First-principles data

Crystal & Symmetry & Theory & Result \\
\hline
Rh₈Cu & I4/mmm, no. 139 & SevenNet-l3i5 (machine-learned potential) & unit cell volume 252.4 Å³; number of atoms in the cell 18 \\
CuIr₃ & Cmmm, no. 65 & DFT-r2SCAN & volume of the conventional unit cell (Z = 2) 109.9 Å³ \\
ZnBeO2 & Pna21 & DFT-r2SCAN & cell volume (Z = 4) 144.6 Å³ \\
MoW₃Pt₆Au₆ & I4mm, no. 107 & EAM (force field) & volume of the unit cell 533.5 Å³; number of formula units Z 2; volume per atom 16.67 Å³ \\
Sr4Au9Al13 & P-6m2 & DFT-r2SCAN & unit cell volume 517.1 Å³; number of formula units Z 1 \\
WCr₂ & Fd-3m, no. 227 & optB86b-vdW & unit cell volume (Z = 8) 307.4 Å³ \\
Zr₂PbC MAX phase & - & PET-MAD-S 1.6 (machine-learned potential) & volume of the unit cell (Z = 2) 149.9 Å³ \\
Sr₂BiTaO₆ & Amm2, no. 38 & r2SCAN+rVV10 & cell volume 450.0 Å³; number of formula units Z 2 \\